Calculated properties

Formula & Space group & Case & Theory & Remark & Result \\
\hline
rock-salt PbTe & No. 225 & +2.4% uniaxial strain parallel to [111] & SevenNet-0 (machine-learned potential) & - & lowest optical phonon at the zone centre (negative if imaginary) 42.18 cm⁻¹ \\
NbIrCo & No. 194 & under 4 GPa pressure & PBEsol & - & lowest optical phonon at the zone centre (negative if imaginary) 112.8 cm⁻¹ \\
CrB-type CaSi & Cmcm & -2% uniaxial strain along [100] & r²SCAN & - & lowest optical phonon at the zone centre (negative if imaginary) 159.2 cm⁻¹; electron-phonon coupling constant λ 0.244; electrons' mean free path at 300 K 10.11 nm \\
ScHfIr$_{2}$ & No. 139 & - & PBEsol & - & lowest optical phonon at the zone centre (negative if imaginary) 117.0 cm⁻¹; resistivity from phonons at 300 K (in the basal plane) 21.86 μΩ cm; resistivity from phonons at 300 K (along c) 6.141 μΩ cm; electron-phonon coupling constant λ 0.284; electrons' mean free path at 300 K 14.02 nm \\
Li$_{3}$ReO$_{4}$ & No. 44 & - & PBEsol & - & lowest optical phonon at the zone centre (negative if imaginary) -80.57 cm⁻¹ \\
LaAuS$_{2}$ & No. 12 & - & MACE-MPA-0 (machine-learned potential) & - & lowest optical phonon at the zone centre (negative if imaginary) 52.08 cm⁻¹ \\
Ba2AlTaO6 & Fm-3m & +1.5% uniaxial strain along [001] & r²SCAN & - & lowest optical phonon at the zone centre (negative if imaginary) 136.6 cm⁻¹; mean lattice thermal conductivity at 300 K 7.593 W/(m K); lattice thermal conductivity across the c axis at 300 K 7.741 W/(m K); lattice thermal conductivity along the c axis at 300 K 7.299 W/(m K); mean lattice thermal conductivity at 300 K with a single isotope of each element 7.620 W/(m K) \\
YPdRhGe$_{2}$ & No. 119 & - & HSE06 & - & lowest optical phonon at the zone centre (negative if imaginary) 113.8 cm⁻¹ \\
BP & No. 194 & under 2 GPa pressure & GFN1-xTB (tight binding) & doubtful: it relaxed to a cell whose proportions differ from the given one's by over 8% & lowest optical phonon at the zone centre (negative if imaginary) -310.8 cm⁻¹ \\
NbPt & No. 129 & - & HSEsol & - & lowest optical phonon at the zone centre (negative if imaginary) 75.11 cm⁻¹ \\
Mo3S4Se2 & P3m1 & - & r2SCAN+rVV10 & - & lowest optical phonon at the zone centre (negative if imaginary) 21.46 cm⁻¹ \\
O1-NiO$_{2}$ & No. 164 & - & rev-vdW-DF2 & - & lowest optical phonon at the zone centre (negative if imaginary) 488.3 cm⁻¹; mean lattice thermal conductivity at 300 K 200.8 W/(m K); lattice thermal conductivity across the c axis at 300 K 299.6 W/(m K); lattice thermal conductivity along the c axis at 300 K 3.309 W/(m K); mean lattice thermal conductivity at 300 K with a single isotope of each element 237.0 W/(m K) \\
Pb7Sn3 & C2/m & -2% biaxial strain in the (001) plane & PBEsol & - & lowest optical phonon at the zone centre (negative if imaginary) 24.89 cm⁻¹ \\
SrO2 & Immm & on the lattice of CaO2 & HISS & - & lowest optical phonon at the zone centre (negative if imaginary) 262.2 cm⁻¹ \\
Ba$_{2}$CoGa & No. 160 & - & SevenNet-l3i5 (machine-learned potential) & - & lowest optical phonon at the zone centre (negative if imaginary) 39.19 cm⁻¹ \\
HfTiN2S & I4mm & - & r²SCAN & - & lowest optical phonon at the zone centre (negative if imaginary) 62.10 cm⁻¹ \\